Computed values

Formula & Space group & System & Functional & Remark & Result & observed \\
\hline
FePd6Cu intermetallic & P4/mmm, #123 & - & DFT (r2SCAN) & - & elastic modulus c11 222 GPa; elastic modulus c12 160 GPa; elastic modulus c13 160 GPa; elastic modulus c33 223 GPa; elastic modulus c44 88.1 GPa; elastic modulus c66 87.3 GPa & - \\
Li2MgSn & F-43m & - & DFT (r2SCAN) & - & E_form -0.39 eV/atom & - \\
ScPtSn intermetallic & P-62c, #190 & - & DFT (r2SCAN) & - & average Bader volume of Sc 11.2 Å³; average Bader volume of Pt 26.0 Å³; average Bader volume of Sn 21.2 Å³ & - \\
silver lead osmium chloride (Ag2PbOsCl8) & P2/m, #10 & - & r2SCAN+rVV10 & - & net moment μ_net of the free-standing layer 2 μB per formula unit; monolayer thickness t (top to bottom atomic plane) 3.08 Å; basal spacing of the crystal 5.43 Å; shortest distance between atoms in adjacent layers 3.44 Å & - \\
Fe2Co7Si3O16 & R3m, #160 & - & hybrid DFT (HSE06) & - & calculated minimum direct band gap 2.43 eV & - \\
Ca2CuAu7 & P-4m2 & - & DFT (r2SCAN) & - & E_form -0.43 eV/atom & - \\
LaZn5 intermetallic & P6/mmm, #191 & - & DFT (r2SCAN) & - & TCR at 300 K 0.35 % per K; ρ(77 K) 6.1 uOhm cm; electrical resistivity ρ at 300 K of a 8 nm wire oriented along the most favourable of the three axes 32 uOhm cm; current-weighted average electron MFP ⟨ℓ⟩ at 300 K 6.3 nm; Drude scattering time τ at 300 K 8.4 fs; Wiedemann–Franz estimate of κe at T = 300 K 24 W/(m·K) & - \\
GaAl3BAs5 & R3m & - & GFN1-xTB (tight binding) & - & lowest zone-centre optic mode frequency (negative when imaginary) 29.61 cm^-1 & - \\
strontium scandium antimonide (Sr3ScSb3) & P2_1/c, #14 & - & r2SCAN+rVV10 & - & convex hull distance ΔE_hull 8 meV/atom; cohesive energy 3.85 eV/atom; calculated density 4.45 g/cm³; formation energy with SOC -1.218 eV/atom & - \\
Bi12SnO20 & I23 & interstitial O & r2SCAN with HSE06 band edges & further charges may be stable & charge-state transition level (+2/0) referenced to the VBM 1.03 eV; charge-state transition level (+2/0) under the CBM 2.48 eV; charge-state transition level (0/−2) referenced to the VBM 1.52 eV; charge-state transition level (0/−2) under the CBM 2.00 eV & - \\
Y9Fe4Ni2 intermetallic & P-1, #2 & double counting: fixed, bands: pbesol, kelvin: 600 & PBEsol+DMFT at 600 K with a fixed double counting & - & proportion of states on the magnetic ions at the poorer edge of the DMFT band gap, defined as 0 if the gap is absent or set by a broad band 0.00 % & - \\
NbPt6Cu5 intermetallic & Cmmm, #65 & - & DFT (r2SCAN) & - & plasma frequency 4.65 eV; Fermi-surface rms average of vF 5.75 ×10⁵ m/s; resistivity–mean free path product (ρλ) 14.1 ×10⁻¹⁶ Ω m²; lowest free-carrier plasma energy 4.41 eV; maximum plasma frequency 4.93 eV; ρλ along the most favorable axis 13.0 ×10⁻¹⁶ Ω m² & - \\
UFe4Al8 & I4/mmm & - & DFT (r2SCAN) & - & E_form -0.31 eV/atom & - \\
silicon(IV) oxide & I-42d, #122 & temperature: 600 & Boltzmann equation in PET-MAD, on a structure that the potential relaxed and DFT didn't & - & relative coherence contribution to the lattice thermal conductivity at 600 K (BTE, machine-learned potential) 12.00 %; 4ph share of the total scattering rate of heat-carrying phonons at 600 K (phonon BTE with an ML potential) 32.0 %; mean free path above which phonons carry half of the heat at 600 K (Boltzmann transport, machine-learned potential) 5.0 nm; lattice thermal conductivity along the a axis at 600 K from the Boltzmann transport equation with a machine learning interatomic potential 6.87 W/(m·K); MLIP-based phonon thermal conductivity in the b direction at 600 K from Boltzmann transport theory 6.87 W/(m·K); κL,c(600 K) from MLIP + phonon BTE 5.54 W/(m·K) & - \\
bismuthyl fluoride & Pnma, #62 & - & r2SCAN+rVV10 & - & high-frequency edge of the phonon DOS 562 cm^-1; highest Γ-point LO phonon wavenumber 562 cm^-1; phonon band centre 231 cm^-1; θD (from mean phonon frequency) 444 K; largest frequency gap in the phonon band structure 0 cm^-1; zero-point energy correction 43.0 meV/atom & - \\
cubic perovskite lanthanum aluminum oxide & - & - & hybrid DFT (HSE06) & - & calculated VBM–CBM gap 4.88 eV & LaAlO3 (phase not stated): band gap 5.8 eV \\